[HISS] SrNbNO2 in I4cm, tetragonal: cell volume V = 264.3 Å³, number of formula units Z = 4, volume per atom = 13.21 Å³
[MACE-MPA-0 (machine-learned potential)] KScTeS in C2/m: cell volume (16 atoms) = 460.1 Å³
[r²SCAN] CaMnSiS4 in I-4, tetragonal: volume of the unit cell = 305.2 Å³, number of atoms in the cell = 14
[r²SCAN] MgZr3Rh4 in R-3m: volume of the conventional unit cell (hexagonal axes, 24 atoms) = 410.8 Å³
[GGA-PBEsol] B2 CaCd in Pm-3m, cubic: unit cell volume = 53.55 Å³, number of atoms in the cell = 2
[rev-vdW-DF2] ordered NbS0.5SeTe0.5 in P3m1, trigonal: volume of the unit cell (6 atoms) = 138.6 Å³, volume per atom = 23.11 Å³
[HSEsol] Na20Ag4Ge8PoSe27 in P1: cell volume V = 1532 Å³, number of formula units Z = 1
[GGA-PBEsol] HgP2 in P6_3/mmc, hexagonal: unit cell volume = 127.9 Å³, number of atoms in the cell = 6
[PET-OMat-S (machine-learned potential)] PdAu6In2 in C2/m, monoclinic: unit cell volume (18 atoms) = 331.5 Å³
[r²SCAN] Sc2TiFeIr4B2 in P4/mbm, tetragonal: unit-cell volume = 260.2 Å³, number of formula units Z = 2
[r²SCAN] InP: conventional cell volume = 205.8 Å³, number of atoms in the cell = 8, volume per atom = 25.72 Å³
[HSE] LaTlSSe in R3m, rhombohedral: cell volume V (hexagonal axes, Z = 3) = 372.2 Å³